YSc<sub>3</sub>(BO<sub>3</sub>)<sub>4</sub> (#2), at 600 K by r2SCAN meta-GGA -> phononic part of the thermal conductivity 4.0 W/(m K), isotope-pure lattice thermal conductivity (LTC) 4.1 W/(m K), lattice thermal conductivity at a grain size of 100 nm 3.5 W/(m K), lattice contribution to the thermal diffusivity 1.2 mm²/s, isochoric volumetric heat capacity 3.36 MJ/(m³ K), anharmonic phonon linewidth as a percentage of phonon frequency (weighted by heat capacity) 3.4